* orthorhombic PbSnS₂ (No. 59): PBEsol volume of the unit cell 196.3 Å³, number of formula units Z 2
* rhombohedral Mo₃Fe₃Ga₂ (No. 166): MACE-MPA-0 (machine-learned potential) cell volume V (hexagonal axes, 24 atoms) 325.7 Å³